compound, space group, functional, result
Sr7Ca, P-6m2, r²SCAN, energy above hull 0.0 meV/atom; cohesive energy 1.86 eV/atom; states at Fermi level 0.48 per eV per atom; unenhanced Sommerfeld coefficient 9.12 mJ/(mol K²); density 2.48 g/cm³
Ge5SnY8, "I-4, No. 82", r²SCAN, energy above hull 12 meV/atom; cohesive energy 4.95 eV/atom; states at Fermi level 0.07 per eV per atom; unenhanced Sommerfeld coefficient 2.2 mJ/(mol K²); density 5.57 g/cm³; formation energy with spin-orbit coupling -0.981 eV/atom